1. BaGd2ZnO5 (Pnma): r2SCAN energy above the convex hull 0.0 meV per atom, cohesion energy 5.95 eV atom⁻¹, ρ 7.71 g/cm^3
2. Cs<sub>2</sub>CuVSe<sub>4</sub> (Fddd, No. 70): r²SCAN+rVV10 energy above the convex hull 0.0 meV per atom, cohesion energy 3.78 eV atom⁻¹, ρ 4.59 g/cm^3